First-principles data

Y3Au4Zn2 in Amm2 by r2SCAN with spin-orbit coupling -> Fermi-surface-averaged spin splitting in r²SCAN 91 meV